Simulation summary

Task: estimate the r2SCAN+U result for Cu2FeSc2RhO7 (R3m).
Answer: conventional cell volume (hexagonal axes, 39 atoms) 468.0 Å³ and volume per atom 12.00 Å³

Task: estimate the HSE06 result for Sr2SnSiGe (Pm).
Answer: volume of the conventional unit cell (5 atoms) 139.3 Å³

Task: estimate the LDA result for CsK$_{2}$TlCl$_{4}$ (P2/m).
Answer: conventional cell volume (8 atoms) 245.6 Å³

Task: estimate the r2SCAN result for KNaSO4 (P3m1).
Answer: unit-cell volume 192.1 Å³ and number of formula units Z 2

Q: What does r2SCANh give for InGa$_{2}$PSb$_{2}$ (I$\bar{4}$m2)?
A: The cell volume is 329.6 Å³ and the number of atoms in the cell is 12.

Task: estimate the r2SCAN result for Nb5Co4Ge (C2/m).
Answer: unit cell volume 575.6 Å³ and number of formula units Z 4

Q: What does MACE-MPA-0 (machine-learned potential) give for Zr$_{2}$NbVN$_{4}$ (P3m1)?
A: The unit-cell volume (Z = 1) is 88.18 Å³.

Q: What does r2SCAN give for Sr2Mg4GaSn3 (P-4m2)?
A: The cell volume V (Z = 1) is 270.0 Å³.

Task: estimate the r2SCAN result for MnScN$_{2}$ (P2$_{1}$/c).
Answer: unit cell volume (Z = 4) 167.5 Å³

Q: What does PBEsol give for In3AlNAs3 (Cm)?
A: The unit cell volume is 368.6 Å³, the number of atoms in the cell is 16 and the volume per atom is 23.04 Å³.

Q: What does r2SCAN give for Fr$_{5}$CuO$_{2}$Te (P4/mmm)?
A: The volume of the unit cell is 362.3 Å³ and the number of formula units Z is 1.

Q: What does HSE06 give for Cs$_{2}$LiTiCl$_{6}$ (P$\bar{3}$m1)?
A: The unit-cell volume (Z = 1) is 289.2 Å³ and the volume per atom is 28.92 Å³.

Q: What does MACE-MPA-0 (machine-learned potential) give for HfTi2C3 (P-3m1)?
A: The volume of the unit cell is 66.19 Å³ and the number of formula units Z is 1.

Task: estimate the HISS+SOC result for Ti$_{4}$PdAg (Cmmm).
Answer: conventional cell volume 196.9 Å³, number of formula units Z 2 and volume per atom 16.41 Å³

Q: What does r2SCAN+rVV10 give for CuIn5Se4S4 (P-42m)?
A: The cell volume V (Z = 1) is 364.4 Å³.

Task: estimate the MACE-MPA-0 (machine-learned potential) result for K$_{2}$Ge$_{2}$Se$_{5}$ (P2$_{1}$/c).
Answer: unit cell volume (Z = 8) 2455 Å³

Q: What does LDA give for orthorhombic SnSe (Pnma)?
A: The unit-cell volume (8 atoms) is 207.5 Å³.

Q: What does r2SCAN give for CaCu2SiSe4 (I222)?
A: The cell volume V (16 atoms) is 353.8 Å³.

Q: What does HSE06 give for AlMo$_{2}$(BO$_{3}$)$_{3}$ (P$\bar{3}$c1)?
A: The unit cell volume is 277.5 Å³ and the number of atoms in the cell is 30.

Q: What does r2SCAN+rVV10 give for PbBeBr$_{4}$ (I4$_{1}$/amd)?
A: The unit cell volume is 724.1 Å³ and the number of atoms in the cell is 24.

Task: estimate the MACE-MPA-0 (machine-learned potential) result for Zr$_{2}$GeSiO$_{8}$ (Cmmm).
Answer: unit-cell volume 264.7 Å³ and number of formula units Z 2

Task: estimate the r2SCAN+rVV10 result for SrPb$_{2}$P$_{2}$ (R$\bar{3}$m).
Answer: unit cell volume (hexagonal axes, 15 atoms) 425.1 Å³

Q: What does r2SCAN give for Cu2SnSb2 (P63/mmc)?
A: The unit cell volume is 214.1 Å³, the number of atoms in the cell is 10 and the volume per atom is 21.41 Å³.

Q: What does r2SCAN+rVV10 give for NaGaP (C2/m)?
A: The conventional cell volume (Z = 12) is 782.6 Å³.

Task: estimate the r2SCAN+U result for La$_{2}$Mo$_{2}$O$_{7}$ (Pnnm).
Answer: unit cell volume 294.6 Å³, number of atoms in the cell 22 and volume per atom 13.39 Å³

Q: What does vdW-DF2 give for wurtzite CdSe (P6$_{3}$mc)?
A: The unit-cell volume is 126.2 Å³, the number of atoms in the cell is 4 and the volume per atom is 31.56 Å³.

Q: What does PBEsol give for BaSrZr$_{2}$O$_{6}$ (Imm2)?
A: The unit-cell volume (20 atoms) is 282.9 Å³.

Q: What does r2SCAN give for Cs$_{3}$As (Fm$\bar{3}$m)?
A: The unit-cell volume (Z = 4) is 695.9 Å³ and the volume per atom is 43.49 Å³.

Task: estimate the r2SCAN result for AuZrN$_{2}$ (P6$_{3}$/mmc).
Answer: unit cell volume (8 atoms) 118.4 Å³ and volume per atom 14.80 Å³

Task: estimate the HSE06 result for RuCuIn (P4/nmm).
Answer: conventional cell volume 90.77 Å³ and number of atoms in the cell 6

Task: estimate the r2SCAN result for FeNiRh6 (P4/mmm).
Answer: unit cell volume (Z = 1) 106.6 Å³

Q: What does MACE-MPA-0 (machine-learned potential) give for luzonite-type InGa3P4 (P-43m)?
A: The cell volume V is 179.0 Å³ and the number of formula units Z is 1.